According to r2SCAN, Li4CuTaO6 in C2 has an effective hole mass along a direction 6° from the a axis of 7.6 m0, a b-axis hole effective mass of 8.6 m0 and a hole effective mass mh* at 6° from the (001) normal of 28 m0.
According to r2SCAN with spin–orbit coupling, dipotassium trisulfide in Cmc2_1 has a band gap Eg including spin-orbit coupling (r2SCAN) of 1.58 eV.
At the r2SCAN level, Fe replacing Co (Fe_Co) (site 1 of 2) in Co2AgCu4 in R3m (12.5% Fe substitution) shows a lattice constant a of 2.580 Å, a c of 44.87 Å, a mean distance between the dopant and its 12 nearest neighbours of 2.567 Å and a ΔV_atom/V_atom of 0.271 %.
At the r2SCAN+rVV10 level, SnNS in P2_1/c shows a density of 3.65 g/cm^3.
At the r2SCAN+rVV10 level, Ag3TiS4 in P-43m shows a density of states at the Fermi level of 0.54 per eV per atom.
According to r2SCAN+U, Ba3Hf2VO9 in C2/m has a cv at 298 K of 0.320 J/g·K.
According to PBEsol, Cs2AuCuTeSe in C2/m (periodic 2/2 multilayer) has a polycrystalline shear modulus in the Voigt-Reuss-Hill approximation of 5.23 GPa, a modulus of elasticity (Hill average) of 13.96 GPa, a polycrystalline Poisson's ratio ν (Hill average) of 0.335, a polycrystalline longitudinal sound velocity of 2.019 km/s, a transverse wave speed cT in a polycrystalline solid of 1.006 km/s and a Debye characteristic temperature from elastic data of 98.88 K.
At the PBEsol level, Li3Tl in Fm-3m (at 4.5 gigapascals) shows a min. optical phonon freq. at Γ (imag. as negative) of 228.8 1/cm.
At the r2SCAN+rVV10 level, Pnma Li3PO4(101) on P63mc GaN(0001)A shows an interfacial work of separation of 1.76 J/m², a shortest nearest-neighbor distance across the interface of 1.88 Å and an interfacial dipole shift of -0.640 eV.
At the TM level, MgY2ScN in P4/mmm shows a volume per atom of 21.4 Å^3/atom.
According to HSE06, the (100) surface of Ag8Sn3 in C2/m (4.5 Å film) has an E_vac − EF of 4.22 eV.
At the r2SCAN level, V4W3Fe in P4/mmm shows a net magnetic moment μ of 0.00 μB/atom.